At the r²SCAN level, La8In3Ga in Cmc21 shows an E_above_hull of 7 meV per atom, a cohesive energy Ec of 3.95 eV atom⁻¹, a N(EF) of 0.98 per eV per atom, a bare electronic specific heat coefficient γ of 27.8 mJ/(mol K²) and a calculated density of 6.55 g/cm³.

At the r²SCAN level, V4Cr3 in R-3m shows an E_above_hull of 56 meV per atom, a cohesive energy Ec of 4.11 eV atom⁻¹, a N(EF) of 0.93 per eV per atom, a bare electronic specific heat coefficient γ of 15.40 mJ/(mol K²) and a calculated density of 6.75 g/cm³.

According to r²SCAN, Mg2RhPt in P4/mmm has an E_above_hull of 15 meV per atom, a cohesive energy Ec of 4.36 eV atom⁻¹, a N(EF) of 0.30 per eV per atom, a bare electronic specific heat coefficient γ of 2.84 mJ/(mol K²), a calculated density of 9.58 g/cm³ and a ΔHf (incl. SOC) of -0.699 eV atom⁻¹.

According to r²SCAN, tetragonal AlNi4Sr2Ge3 in P-4m2, #115 has an E_above_hull of 91 meV per atom, a cohesive energy Ec of 4.21 eV atom⁻¹, a N(EF) of 0.65 per eV per atom, a bare electronic specific heat coefficient γ of 15.4 mJ/(mol K²) and a calculated density of 6.29 g/cm³.